[r²SCAN] orthorhombic V5Cr6Mn in Cmmm, #65: magnetisation = 0.20 T, spin polarisation at Fermi level = -66 %
[r²SCAN] RbEuPO4 in Pnma: magnetisation = 0.79 T
[r2SCAN+rVV10] cubic (NH4)2RuCl6 in Fm-3m, #225: magnetisation = 0.10 T
[r2SCAN+rVV10] orthorhombic La3MnS6 in Cmc21, #36: magnetisation = 0.18 T, spin polarisation at Fermi level = 100 %
[r2SCAN+U] K17Fe5O16 in Cm: magnetisation = 0.083 T
[r²SCAN] tetragonal MoFe4 in I4/m, #87: magnetisation = 1.69 T, spin polarisation at Fermi level = 11 %
[r2SCAN+U] rhombohedral PbFeO3 in R-3, #148: magnetisation = 0.74 T, spin polarisation at Fermi level = -69 %
[r2SCAN+U] rhombohedral Sc3VO6 in R-3, #148: magnetisation = 0.20 T